DFT results

Sc2InGaS6 (Pm, monoclinic); r²SCAN+rVV10; unit cell volume 236.2 Å³; number of atoms in the cell 10
half-Heusler YPtSb; PET-OMAD-S (machine-learned potential); unit cell volume 278.8 Å³; number of formula units Z 4
TeCl3 (Cm); MACE-MPA-0+D3(BJ) (machine-learned potential); conventional cell volume (Z = 4) 522.8 Å³
L12 NiAu3; WC; unit-cell volume (Z = 1) 63.03 Å³; volume per atom 15.76 Å³
RbAlF4 (P-4, tetragonal); DFT (PBE); unit cell volume 348.7 Å³; number of formula units Z 3
TbNi2P2 (I4/mmm, tetragonal); r2SCAN meta-GGA; volume of the conventional unit cell (10 atoms) 139.5 Å³
BaCuHfO4 (I4mm); DFT (PBEsol); conventional cell volume (14 atoms) 184.0 Å³
ZrNbC2 (P-3m1, trigonal); DFT-LDA; conventional cell volume 141.0 Å³; number of formula units Z 3
Nb5Ge3 (I4/mcm); r2SCAN meta-GGA; unit cell volume (Z = 4) 537.7 Å³; volume per atom 16.80 Å³
Ru3GaGe2 (P-6m2); PET-OMAD-S (machine-learned potential); cell volume V 98.06 Å³; number of formula units Z 1; volume per atom 16.34 Å³
Rb3KZn2Pb2 (Pm, monoclinic); PET-OMAD-S (machine-learned potential); unit cell volume 311.0 Å³; number of formula units Z 1
Ge (Ia-3, cubic); GFN1-xTB (tight binding); unit-cell volume (16 atoms) 361.0 Å³